Simulation summary

K6Li2MnW6O24·12H2O (space group R-3m) | harmonic phonons (r²SCAN+U+rVV10, with PBEsol+U's Born charges) | upper limit over lower limit of the lowest-frequency gap in the r2SCAN+U phonon spectrum (set to 1 without a gap): 1.06 | zero-point energy (r2SCAN+U): 145.0 meV per atom | r2SCAN+U vibrational entropy S_vib at 298 K: 1305 J/(mol K) | vibrational heat capacity Cv at 298 K from r2SCAN+U harmonic phonons: 1178 J/(mol K)
Np5P6Y (space group C2/m, monoclinic) | DFT (r2SCAN) | ΔE_hull: 0.0 meV per atom | cohesive energy of the solid: 5.46 eV/atom | density of states at the Fermi level: 0.23 per eV per atom | unenhanced Sommerfeld coefficient γ: 6.5 mJ/(mol K²) | theoretical density: 8.48 g cm⁻³ | formation energy per atom including spin-orbit coupling: -1.570 eV/atom
AgCo4Ga5 (space group P4/mmm, tetragonal) | DFT (r2SCAN) | ΔE_hull: 57 meV per atom | cohesive energy of the solid: 3.71 eV/atom | density of states at the Fermi level: 0.29 per eV per atom | unenhanced Sommerfeld coefficient γ: 6.8 mJ/(mol K²) | theoretical density: 9.08 g cm⁻³
CuHf4Zr (space group P4/mmm, tetragonal) | DFT (r2SCAN) | ΔE_hull: 51 meV per atom | cohesive energy of the solid: 5.87 eV/atom | density of states at the Fermi level: 0.95 per eV per atom | unenhanced Sommerfeld coefficient γ: 13.38 mJ/(mol K²) | theoretical density: 11.65 g cm⁻³ | formation energy per atom including spin-orbit coupling: -0.037 eV/atom
Au3Cu4O12Sr (space group Im-3, cubic) | DFT (r2SCAN) | ΔE_hull: 61 meV per atom | cohesive energy of the solid: 3.79 eV/atom | density of states at the Fermi level: 0.45 per eV per atom | unenhanced Sommerfeld coefficient γ: 21.0 mJ/(mol K²) | theoretical density: 8.87 g cm⁻³ | formation energy per atom including spin-orbit coupling: -0.727 eV/atom
CsCl-type AgSc | PET-OMAD-S (machine-learned potential) | average linear CTE at room temperature: 15.12 ×10⁻⁶ K⁻¹ | Grüneisen γ(300 K): 1.878 | isobaric heat capacity Cp at room temperature: 49.26 J/(mol K) | entropy (298.15 K): 81.38 J/(mol K)
Al6MoNb (space group P4/mmm, tetragonal) | DFT (r2SCAN) | ΔE_hull: 20 meV per atom | cohesive energy of the solid: 4.60 eV/atom | density of states at the Fermi level: 0.11 per eV per atom | unenhanced Sommerfeld coefficient γ: 2.16 mJ/(mol K²) | theoretical density: 4.74 g cm⁻³
LaPd6B (space group R-3m) | DFT (r2SCAN) | ΔE_hull: 76 meV per atom | cohesive energy of the solid: 4.81 eV/atom | density of states at the Fermi level: 0.34 per eV per atom | unenhanced Sommerfeld coefficient γ: 6.32 mJ/(mol K²) | theoretical density: 9.48 g cm⁻³